| Formula | Symmetry | Method | Result |
|---|---|---|---|
| nickel tin boride (Ni6Sn2B) | Fm-3m | r²SCAN+rVV10 | conventional cell volume (36 atoms) 425.9 Å³; volume per atom 11.83 Å³ |
| CsRbK2Au2Sb2 | Pm | PBEsol | conventional cell volume 286.5 Å³; number of formula units Z 1 |
| intermetallic Ru4Al3Sn | Pmmm | LAK | conventional cell volume 116.1 Å³; number of formula units Z 1; volume per atom 14.52 Å³ |
| yttrium tantalum niobium oxide (Y2TaNbO8) | P1 | PBEsol | conventional cell volume 140.8 Å³; number of formula units Z 1 |
| intermetallic MoRu3 | P63/mmc | vdW-DF3-opt1 | conventional cell volume (8 atoms) 111.2 Å³ |
| cubic perovskite KMgCl3 | - | SCAN+rVV10 | conventional cell volume 118.9 Å³; number of atoms in the cell 5 |
| PtAgBi2 | P-3m1 | r²SCAN+SOC | conventional cell volume (4 atoms) 98.34 Å³ |
| ordered CdTe0.5Se0.5 | Pmc21 | r2SCAN | conventional cell volume (8 atoms) 255.9 Å³ |